Computed values

USrRbBr6 in P-31c was studied in r2SCAN+U, where its absolute local spin moment on U including SOC equals 2.68 μ_B and its total ms (with SOC) equals 2.90 μB per formula unit.
Within r2SCAN, ZnCo3Mn in Cmcm is found to have a principal EFG component Vzz at the Mn site of -0.98 ×10²¹ V/m², a manganese electric field gradient (EFG) asymmetry parameter of 0.21, a magnitude of the Mn quadrupole coupling constant of 7.79 MHz, a frequency of the uppermost Mn NQR line of 2.32 MHz, a principal EFG component Vzz at the Zn site of -0.20 ×10²¹ V/m² and a zinc electric field gradient (EFG) asymmetry parameter of 0.03.
Within r2SCAN, PdNi3Zr4 in Pmm2 is found to have a ΔHf of -0.5 eV atom⁻¹.
Sc2Ni12Si7 in P-3 was studied in r2SCAN, where its volume per atom equals 12 Å^3/atom.
Ir9CoV2 in P4/mmm was studied in r2SCAN (remark: metallic, and in good metals electrons carry most of the heat), where its bulk modulus divided by modulus of rigidity equals 1.60, its longitudinal wave velocity equals 5.66 km s⁻¹, its transverse acoustic velocity equals 3.30 km s⁻¹, its average sound velocity equals 3.66 km s⁻¹, its Debye temp. equals 455 K and its amorphous limit of the lattice thermal conductivity equals 1.2 W/(m K).
Within r2SCAN+rVV10, cubic TaN(100) grown on rhombohedral RbErS2(10-14) (remark: this method failed a lab check: work of separation) is found to have an ideal work of separation of 0.95 J m-2.
Within r2SCAN, AuMo3N in Pm-3m is found to have a nearest-neighbour bond length d(Mo–N) of 2.06 Å and a nearest-neighbour bond length d(Mo–Au) of 2.91 Å.
Within r2SCAN, Pt2SbSe3 in P-3m1 is found to have an average QTAIM atomic volume of Pt of 19.6 Å^3, an average QTAIM atomic volume of Sb of 23.6 Å^3 and an average QTAIM atomic volume of Se of 22.1 Å^3.
Within r2SCAN+rVV10, Sb2TeS2 in R-3m is found to have a VBM-referenced center of mass of the occupied Te 5p partial DOS of -2.37 eV, a S 3p orbital occupancy per atom of 4.5 and a VBM-referenced center of mass of the occupied S 3p partial DOS of -2.92 eV.
the RbFr4Br5 (010) surface in Immm (10.9 Å thick) was studied in HISS, where its calculated direct band gap equals 5.438 eV.
Within HSE06+BSE, HfSnO4 in I-4m2 (+1.6% biaxial strain in the (110) plane) is found to have an EB of the lowest-lying direct exciton of 0.419 eV, a photon energy of the first optically allowed exciton resonance of 4.503 eV and an index of refraction n at a wavelength of 589 nm accounting for electron-hole attraction of 2.053.
the Co2ZrAs2 (100) surface in P4/nmm (7.9 Å thick) was studied in r2SCAN (remark: doubtful), where its work function Φ equals 4.4 eV.
InCuAu3 in P2_1/c was studied in LDA (remark: doubtful: it includes the strain energy of another functional's geometry), where its ΔHf equals -0.1 eV atom⁻¹.
Within LDA, SrAg2Al3 in P6/mmm is found to have a DOS within ~0.2 eV of EF of 0.292 states/eV per atom.
A F vacancy in BiSrSe2F in P4/nmm (in the growth environment that most promotes this defect) was studied in r2SCAN+rVV10 with HSE06 band edges (remark: By its imaginary polar vibration the perfect crystal would distort at 0 K, and these numbers are for the undistorted form), where its defect formation energy at the valence band maximum (q = +1) equals -0.20 eV and its defect formation energy at the valence band maximum (q = 0) equals 0.80 eV.
ordered BaI1.5Br0.5 in P-3m1 was studied in vdW-DF3-opt1, where its hole conductivity effective mass (directional harmonic mean) equals 0.755 m0.